Simulation summary

compound; symmetry; theory; result
KBiTi2O6; Amm2; SevenNet-0 (machine-learned potential); "unit cell volume 255.1 Å³; number of formula units Z 2"
MgRuAs2; R3m; LDA; "unit-cell volume (hexagonal axes) 274.6 Å³; number of formula units Z 3"
Be3Al2Si6O18; P6/mcc; r2SCAN; unit cell volume (Z = 2) 677.4 Å³
MnCoPd6; P4/mmm; SevenNet-l3i5 (machine-learned potential); "cell volume 119.4 Å³; number of atoms in the cell 8"
Eu2MgB2O6; R-3m; PBE+U; "unit-cell volume (hexagonal axes) 386.1 Å³; number of formula units Z 3; volume per atom 11.70 Å³"
NaCl-type GaN; -; rSCAN; "cell volume 75.06 Å³; number of formula units Z 4; volume per atom 9.383 Å³"
anti-B-sesquioxide-type Mg3N2; -; PBEsol; "unit cell volume 346.7 Å³; number of formula units Z 6"
CrP4; C2/c; HSEsol; volume of the unit cell (20 atoms) 303.4 Å³
Pb2Cd4SSe5; P3m1; HSE06; "volume of the unit cell 376.7 Å³; number of formula units Z 1"
MnP-type NiSi; Pnma; revPBE; cell volume V (Z = 4) 99.28 Å³
Sn4Te3Se; P2/c; r²SCAN+rVV10; volume of the unit cell (16 atoms) 486.9 Å³
VCrAs2; Pmc21; r2SCAN; cell volume V (8 atoms) 116.2 Å³
TaSi4C3Ge2; R3m; rev-vdW-DF2; "conventional cell volume (hexagonal axes, 30 atoms) 425.6 Å³; volume per atom 14.19 Å³"
In2Sn2O7; Fd-3m; HSE06; "conventional cell volume 1065 Å³; number of atoms in the cell 88"
ZrSc2Ir6Co3; C2/m; r2SCAN; "unit-cell volume 355.0 Å³; number of formula units Z 2"
LaMgAg; P-62m; revTPSS; "volume of the conventional unit cell (9 atoms) 229.7 Å³; volume per atom 25.52 Å³"
ZrSn2S4Se2; P3m1; rVV10; "unit-cell volume 220.2 Å³; number of atoms in the cell 9"
LuNiO2; P2_1/m; r²SCAN+U; "cell volume 114.7 Å³; number of formula units Z 2"
Al; R-3m; PET-MAD-S 1.6 (machine-learned potential); "volume of the conventional unit cell (hexagonal axes) 848.5 Å³; number of atoms in the cell 36"
HfZrTiNi4As4; Pm; r2SCAN; unit cell volume (Z = 1) 169.3 Å³
YNiSi3; Cmmm; PBE; volume of the unit cell (20 atoms) 328.6 Å³
RbTlSe; F-43m; r²SCAN+rVV10; "cell volume 460.4 Å³; number of formula units Z 4"
YNiGaGe2; Cmmm; r2SCAN; "unit-cell volume (Z = 4) 359.6 Å³; volume per atom 17.98 Å³"
CsBa2TlI6; R3; r²SCAN+D4; "unit cell volume (hexagonal axes) 1641 Å³; number of atoms in the cell 30"